Computed values

## monoclinic Sr2Au4ZnAgAl4 in C2/m, at 1 GPa
r2SCAN+D4 results
calculated energy gap: 0.0 eV